DFT results

Q: What does HSE06+SOC give for electrons in SrZnOSe (P63mc)?
A: The max. power factor/τ (Seebeck magnitude ≥ 100 μV/K, T = 900 K) is 11 ×10¹⁰ W/(m K² s).

Task: estimate the r²SCAN+SOC result for p-type conduction in ordered BaTe₀.₅Se₀.₅ (Pmmn, no. 59).
Answer: maximum power factor per unit relaxation time (PF/τ) at 300 K 8.8 ×10¹⁰ W/(m K² s), maximum power factor per unit relaxation time (PF/τ) at 600 K 24 ×10¹⁰ W/(m K² s) and maximum power factor per unit relaxation time (PF/τ) at 900 K 38 ×10¹⁰ W/(m K² s)

Task: estimate the r²SCAN+SOC result for CB electrons in Cu₂HgSSiTe₃ (Cm, no. 8) (remark: The undoped crystal's own electrons and holes change the coefficient by 10 μV/K or more up to 10¹⁹ per cm³ at 600 K and up to 10¹⁹ at 900 K, and the second set's often at heavier doping and lower temperature too. Those values hang on the gap, and on giving electrons and holes the same relaxation time. r2SCAN usually makes a gap too narrow. HSE06 gives these bands a gap of 0.70 eV).
Answer: maximum power factor per unit relaxation time (PF/τ) at 300 K 3.2 ×10¹⁰ W/(m K² s), maximum power factor per unit relaxation time (PF/τ) at 600 K 12 ×10¹⁰ W/(m K² s) and maximum power factor per unit relaxation time (PF/τ) at 900 K 25 ×10¹⁰ W/(m K² s)

Q: What does r²SCAN+SOC give for p-type conduction in barytocalcite barium calcium carbonate?
A: The maximum power factor per unit relaxation time (PF/τ) at 300 K is 7.5 ×10¹⁰ W/(m K² s), the maximum power factor per unit relaxation time (PF/τ) at 600 K is 16 ×10¹⁰ W/(m K² s) and the maximum power factor per unit relaxation time (PF/τ) at 900 K is 23 ×10¹⁰ W/(m K² s).

Q: What does HSE06+SOC give for p-type conduction in Ba₆OS₂Se₃ (C2/m, no. 12)?
A: The max. power factor/τ (Seebeck magnitude ≥ 100 μV/K, T = 300 K) is 7.8 ×10¹⁰ W/(m K² s).

Q: What does r²SCAN+SOC give for holes in Zn3(BO3)(PO4) (Cm)?
A: The maximum power factor per unit relaxation time (PF/τ) at 300 K is 15 ×10¹⁰ W/(m K² s), the maximum power factor per unit relaxation time (PF/τ) at 600 K is 17 ×10¹⁰ W/(m K² s) and the maximum power factor per unit relaxation time (PF/τ) at 900 K is 17 ×10¹⁰ W/(m K² s).

Q: What does r²SCAN+SOC give for electrons in Sc4C3 (I-43d) (remark: The undoped crystal's own electrons and holes change the coefficient by 10 μV/K or more up to 10¹⁸ per cm³ at 600 K and up to 10¹⁹ at 900 K, and the second set's often at heavier doping and lower temperature too. Those values, of which some even have their sign reversed, hang on the gap, and on giving electrons and holes the same relaxation time. r2SCAN usually makes a gap too narrow. HSE06 gives these bands a gap of 1.01 eV)?
A: The maximum power factor per unit relaxation time (PF/τ) at 300 K is 9.2 ×10¹⁰ W/(m K² s), the maximum power factor per unit relaxation time (PF/τ) at 600 K is 34 ×10¹⁰ W/(m K² s) and the maximum power factor per unit relaxation time (PF/τ) at 900 K is 56 ×10¹⁰ W/(m K² s).

Task: estimate the HSE06+SOC result for CB electrons in BaF₆Sn₂ (C2/c, no. 15).
Answer: maximum power factor per unit relaxation time (PF/τ) at 300 K 18 ×10¹⁰ W/(m K² s), maximum power factor per unit relaxation time (PF/τ) at 600 K 30 ×10¹⁰ W/(m K² s) and maximum power factor per unit relaxation time (PF/τ) at 900 K 36 ×10¹⁰ W/(m K² s)

Task: estimate the r²SCAN+SOC result for electrons in marcasite FeS2 (Pnnm) (remark: The undoped crystal's own electrons and holes change the coefficient by 10 μV/K or more up to 10¹⁸ per cm³ at 900 K, and the second set's often at heavier doping and lower temperature too. Those values hang on the gap, and on giving electrons and holes the same relaxation time. r2SCAN usually makes a gap too narrow. HSE06 gives these bands a gap of 2.23 eV).
Answer: maximum power factor per unit relaxation time (PF/τ) at 300 K 55 ×10¹⁰ W/(m K² s), maximum power factor per unit relaxation time (PF/τ) at 600 K 110 ×10¹⁰ W/(m K² s) and maximum power factor per unit relaxation time (PF/τ) at 900 K 140 ×10¹⁰ W/(m K² s)

Q: What does HSE06+SOC give for holes in BiGaO3 (P4mm)?
A: The maximum power factor per unit relaxation time (PF/τ) at 300 K is 11 ×10¹⁰ W/(m K² s), the maximum power factor per unit relaxation time (PF/τ) at 600 K is 33 ×10¹⁰ W/(m K² s) and the maximum power factor per unit relaxation time (PF/τ) at 900 K is 57 ×10¹⁰ W/(m K² s).

Task: estimate the HSE06+SOC result for p-type conduction in As₃Cd₂PSn₂ (C2, no. 5).
Answer: max. power factor/τ (Seebeck magnitude ≥ 100 μV/K, T = 300 K) 6.0 ×10¹⁰ W/(m K² s) and max. power factor/τ (Seebeck magnitude ≥ 100 μV/K, T = 600 K) 27 ×10¹⁰ W/(m K² s)

Task: estimate the HSE06+SOC result for CB electrons in plumboselite (O₅Pb₃Se).
Answer: max. power factor/τ (Seebeck magnitude ≥ 100 μV/K, T = 300 K) 7.5 ×10¹⁰ W/(m K² s)

Task: estimate the HSE06+SOC result for p-type conduction in AsBaInO (Pmc2₁, no. 26).
Answer: maximum power factor per unit relaxation time (PF/τ) at 300 K 9.0 ×10¹⁰ W/(m K² s), maximum power factor per unit relaxation time (PF/τ) at 600 K 22 ×10¹⁰ W/(m K² s) and maximum power factor per unit relaxation time (PF/τ) at 900 K 35 ×10¹⁰ W/(m K² s)

Task: estimate the HSE06+SOC result for CB electrons in Cu₂InO₄Sc (P-3m1, no. 164).
Answer: maximum power factor per unit relaxation time (PF/τ) at 300 K 3.4 ×10¹⁰ W/(m K² s), maximum power factor per unit relaxation time (PF/τ) at 600 K 8.7 ×10¹⁰ W/(m K² s) and maximum power factor per unit relaxation time (PF/τ) at 900 K 14 ×10¹⁰ W/(m K² s)

Task: estimate the HSE06+SOC result for CB electrons in C₆H₁₂MgO₁₄P₂ (P-1, no. 2).
Answer: maximum power factor per unit relaxation time (PF/τ) at 300 K 7.2 ×10¹⁰ W/(m K² s), maximum power factor per unit relaxation time (PF/τ) at 600 K 11 ×10¹⁰ W/(m K² s) and maximum power factor per unit relaxation time (PF/τ) at 900 K 12 ×10¹⁰ W/(m K² s)

Task: estimate the HSE06+SOC result for CB electrons in NaPO₃NH₃ (sodium hydrogen phosphoramidate) (P6₃, no. 173).
Answer: maximum power factor per unit relaxation time (PF/τ) at 300 K 3.0 ×10¹⁰ W/(m K² s), maximum power factor per unit relaxation time (PF/τ) at 600 K 8.3 ×10¹⁰ W/(m K² s) and maximum power factor per unit relaxation time (PF/τ) at 900 K 15 ×10¹⁰ W/(m K² s)

Task: estimate the r²SCAN+SOC result for CB electrons in SSeY (Immm, no. 71) (remark: The undoped crystal's own electrons and holes change the coefficient by 10 μV/K or more up to 10¹⁸ per cm³ at 600 K and up to 10¹⁹ at 900 K, and the second set's often at heavier doping and lower temperature too. Those values hang on the gap, and on giving electrons and holes the same relaxation time. r2SCAN usually makes a gap too narrow. HSE06 gives these bands a gap of 1.24 eV).
Answer: maximum power factor per unit relaxation time (PF/τ) at 300 K 47 ×10¹⁰ W/(m K² s), maximum power factor per unit relaxation time (PF/τ) at 600 K 96 ×10¹⁰ W/(m K² s) and maximum power factor per unit relaxation time (PF/τ) at 900 K 130 ×10¹⁰ W/(m K² s)

Task: estimate the HSE06+SOC result for p-type conduction in GaLaOS₂ (Pbcm, no. 57).
Answer: maximum power factor per unit relaxation time (PF/τ) at 300 K 11 ×10¹⁰ W/(m K² s), maximum power factor per unit relaxation time (PF/τ) at 600 K 22 ×10¹⁰ W/(m K² s) and maximum power factor per unit relaxation time (PF/τ) at 900 K 30 ×10¹⁰ W/(m K² s)

Task: estimate the HSE06+SOC result for p-type conduction in R-niobia.
Answer: maximum power factor per unit relaxation time (PF/τ) at 300 K 14 ×10¹⁰ W/(m K² s), maximum power factor per unit relaxation time (PF/τ) at 600 K 37 ×10¹⁰ W/(m K² s) and maximum power factor per unit relaxation time (PF/τ) at 900 K 53 ×10¹⁰ W/(m K² s)

Q: What does HSE06+SOC give for CB electrons in SSr₃Te₂ (P-3m1, no. 164)?
A: The maximum power factor per unit relaxation time (PF/τ) at 300 K is 10 ×10¹⁰ W/(m K² s), the maximum power factor per unit relaxation time (PF/τ) at 600 K is 28 ×10¹⁰ W/(m K² s) and the maximum power factor per unit relaxation time (PF/τ) at 900 K is 50 ×10¹⁰ W/(m K² s).

Task: estimate the HSE06+SOC result for CB electrons in monoclinic sodium metathioantimonite (C2/c, no. 15).
Answer: maximum power factor per unit relaxation time (PF/τ) at 300 K 21 ×10¹⁰ W/(m K² s), maximum power factor per unit relaxation time (PF/τ) at 600 K 58 ×10¹⁰ W/(m K² s) and maximum power factor per unit relaxation time (PF/τ) at 900 K 93 ×10¹⁰ W/(m K² s)

Task: estimate the r²SCAN+SOC result for CB electrons in trirutile-type lithium hexafluorogermanate.
Answer: maximum power factor per unit relaxation time (PF/τ) at 600 K 10 ×10¹⁰ W/(m K² s) and maximum power factor per unit relaxation time (PF/τ) at 900 K 17 ×10¹⁰ W/(m K² s)

Task: estimate the r²SCAN+SOC result for electrons in Ba3Al2P4 (C2/c).
Answer: maximum power factor per unit relaxation time (PF/τ) at 300 K 8.9 ×10¹⁰ W/(m K² s), maximum power factor per unit relaxation time (PF/τ) at 600 K 24 ×10¹⁰ W/(m K² s) and maximum power factor per unit relaxation time (PF/τ) at 900 K 33 ×10¹⁰ W/(m K² s)

Q: What does HSE06+SOC give for p-type conduction in BaZrO₃ (BZO) (R-3c, no. 167)?
A: The maximum power factor per unit relaxation time (PF/τ) at 300 K is 36 ×10¹⁰ W/(m K² s), the maximum power factor per unit relaxation time (PF/τ) at 600 K is 67 ×10¹⁰ W/(m K² s) and the maximum power factor per unit relaxation time (PF/τ) at 900 K is 85 ×10¹⁰ W/(m K² s).